Computed values

Task: estimate the PBEsol result for F6 Ge1 Li1 Rb1 in P312.
Answer: lowest Γ-point phonon frequency excluding acoustic modes (imaginary reported as negative) 64.43 cm^-1, ⟨ε∞⟩ 1.938, isotropically averaged refractive index n(λ → ∞) 1.392 and Δn (ne − no) -0.005

Q: What does PBEsol give for W4Mo3 in R-3m?
A: The lowest Γ-point phonon frequency excluding acoustic modes (imaginary reported as negative) is 141.2 cm^-1, the e-ph resistivity at 300 K (I ∥ ab) is 5.821 uOhm cm, the c-axis ρe-ph at 300 K is 5.650 uOhm cm, the electron-phonon coupling parameter is 0.331 and the electron MFP at 300 K is 14.65 nm.

Task: estimate the PBEsol result for Ga1 N2 Y1 in P-4m2.
Answer: lowest Γ-point phonon frequency excluding acoustic modes (imaginary reported as negative) 161.3 cm^-1, ⟨ε∞⟩ 7.203, Tr(κL)/3 at 300 K 20.37 W m-1 K-1, κL perpendicular to c at 300 K 24.74 W m-1 K-1, lattice thermal conductivity κL along c at 300 K 11.63 W m-1 K-1 and average κL at 300 K (isotopically pure) 20.57 W m-1 K-1

Task: estimate the r²SCAN result for ordered Cd0.5Zn0.5S0.5Se0.5 in P3m1.
Answer: lowest Γ-point phonon frequency excluding acoustic modes (imaginary reported as negative) 25.90 cm^-1